| crystal | space group | functional | remark | result |
|---|---|---|---|---|
| Na2CuO2 | I4/mmm | GGA-PBEsol | - | unit cell volume 138.8 Å³; number of atoms in the cell 10 |
| MgMnBrCl3 | Cc | r2SCAN+U+rVV10 | - | unit cell volume 547.4 Å³; number of formula units Z 4 |
| HfZrAg2Cu2Al2 | P-4m2 | r²SCAN | - | unit cell volume 131.0 Å³; number of formula units Z 1 |
| Ca4LaSe5 | I4/mmm | PET-OMat-S (machine-learned potential) | - | unit cell volume (20 atoms) 540.3 Å³; volume per atom 27.01 Å³ |
| YCuP2 | I-4m2 | r²SCAN | - | unit cell volume (8 atoms) 140.5 Å³; volume per atom 17.56 Å³ |
| LuYAu2Bi4 | P4mm | GGA-PBE | - | unit cell volume 210.3 Å³; number of formula units Z 1 |
| matlockite-type SrFCl | - | GGA-PBEsol | - | unit cell volume (6 atoms) 116.3 Å³ |
| Ta3Nb2Te | P21/c | r²SCAN | - | unit cell volume 523.4 Å³; number of atoms in the cell 24; volume per atom 21.81 Å³ |
| Hf3CTe | Cmcm | r²SCAN | - | unit cell volume 362.2 Å³; number of atoms in the cell 20 |
| Sb4STe5 | C2/m | PET-MAD-S 1.6+D3(BJ) (machine-learned potential) | - | unit cell volume (20 atoms) 630.2 Å³ |
| Hf3GeO8 | P-4m2 | GGA-PBE | - | unit cell volume 134.6 Å³; number of formula units Z 1; volume per atom 11.22 Å³ |
| AlGa3Sb4 | P3m1 | GGA-PBE | - | unit cell volume 239.8 Å³; number of formula units Z 1 |
| PbClI | F-43m | GGA-PBEsol | - | unit cell volume (Z = 4) 404.5 Å³; volume per atom 33.71 Å³ |
| Cr5Al | P4/mmm | r²SCAN | doubtful | unit cell volume (Z = 1) 79.21 Å³ |
| NbSSe | P-6m2 | DFT-LDA | - | unit cell volume 118.3 Å³; number of formula units Z 2 |
| Ho13Cr5Sb6O42 | P1 | r2SCAN+U | - | unit cell volume (66 atoms) 798.6 Å³; volume per atom 12.10 Å³ |
| germanium disulfide | P42/nmc | rev-vdW-DF2 | - | unit cell volume 133.0 Å³; number of formula units Z 2; volume per atom 22.17 Å³ |
| KTlInTiCl6 | R3 | GGA-PBEsol | - | unit cell volume (hexagonal axes) 857.8 Å³; number of atoms in the cell 30 |
| Y4BeI5 | C2/m | r2SCAN+rVV10 | - | unit cell volume (Z = 2) 648.6 Å³ |
| HfSnO4 | Cmmm | r²SCAN | - | unit cell volume (Z = 2) 148.3 Å³; volume per atom 12.35 Å³ |
| La2Pd4InGa3 | P-4m2 | r²SCAN | - | unit cell volume 203.8 Å³; number of formula units Z 1 |
| NiCu6 | C2/m | EAM (force field) | - | unit cell volume 163.8 Å³; number of formula units Z 2 |
| CaMgZn2Al2 | P-3m1 | GAM | doubtful: it relaxed to a cell whose proportions differ from the given one's by over 8% | unit cell volume 112.1 Å³; number of atoms in the cell 6; volume per atom 18.68 Å³ |
| Sc2Pt2Zn | Immm | r²SCAN | - | unit cell volume 180.0 Å³; number of formula units Z 2 |